DFT results

rVV10 run on TiCl2 (R3m), sheet, 2 layers finished: cleavage energy = 0.4 J/m2
HSE06 run on rocksalt zirconium(III) nitride (Fm-3m, no. 225), under biaxial strain of -2.4% in the (111) plane finished: density of states within about 0.2 eV of the Fermi level = 0.267 states/eV per atom, mean Fermi velocity = 11.84 10⁵ m/s, mean in-plane stress, positive in tension = -12.24 GPa
r2SCAN run on In2Ti6Si2O(PO4)12 (R-3) finished: mean Bader charge (In) = 2.13 e, mean Bader charge (Ti) = 2.47 e, mean Bader charge (Si) = 3.38 e, mean Bader charge (P) = 3.92 e, mean Bader charge (O) = -1.49 e
r²SCAN+U run on monoclinic sodium nickel carbonophosphate (P2_1/m, no. 11) finished: energy above hull = 0.0 meV/atom, density = 3.18 g/cm³
r2SCAN run on orthorhombic Na2Hg3S4 (Pbca, no. 61) finished: mean Bader charge (Na) = 0.87 e, mean Bader charge (Hg) = 0.51 e, mean Bader charge (S) = -0.82 e
r²SCAN+U+rVV10 run on tetragonal CaCu3O4 (P4/mmm, no. 123) finished: largest atomic moment = 0.68 μB, magnetisation = 0.00 T, lead of parallel spins over the best other order = -117 meV per magnetic atom
rVV10 run on cubic BaCaRuGaO6 (F-43m, no. 216) (remark: not the ground state) finished: volume = 13 Å³/atom
WC run on Ga2TeS, Si substituting for Ga (next to 1 Ga, 1 S and 2 Te) in a sheet, 1 in 16 (remark: doubtful) finished: work function = 3.8 eV
HSE06 run on (001) monoclinic gadolinium disulfide surface (P2_1/c, no. 14), 7.8 Å slab finished: magnetic moment = 2.3 μB/atom
r2SCAN run on monoclinic Ca8RuAg2 (Cm, no. 8) finished: mean Bader charge (Ca) = 1.06 e, mean Bader charge (Ru) = -3.58 e, mean Bader charge (Ag) = -2.46 e
r2SCAN run on monoclinic CsNi(SCN)3 (P2_1/c, no. 14) finished: bulk over shear modulus = 2.18, longitudinal sound speed = 3.18 km/s, transverse sound speed = 1.70 km/s, mean sound speed = 1.90 km/s, Debye temperature = 204 K, minimum lattice thermal conductivity = 0.48 W/(m K)
HSE06 run on orthorhombic NaCo2InF8 (Cmmm, no. 65) finished: sizes of the largest moments within atomic spheres (Co) = 2.65 μB
HSE06 run on SrCuGe (P63/mmc) finished: bulk modulus = 53 GPa
r2SCAN run on ScFeGeTe (P3m1) finished: magnetic moment = 0.0 μB/atom
r²SCAN with the coupling to phonons run on trigonal Ho3N2Se (P-3m1, no. 164), spin-orbit: if heavy finished: Sommerfeld coefficient γ in r2SCAN, with any correction for spin-orbit coupling = 3.12 mJ/(mol K²)
rev-vdW-DF2 run on tetragonal PdAl2Se4 (P-42m, no. 111) finished: density of states within about 0.2 eV of the Fermi level = 0.688 states/eV per atom